Computed values

Ni(NH₃)₄(SCN)₂ (C2/m) / HSE06 / calculated least direct gap: 5.10 eV
W₂₆S₅₃ (Cm) / HSE06 / calculated least direct gap: 1.79 eV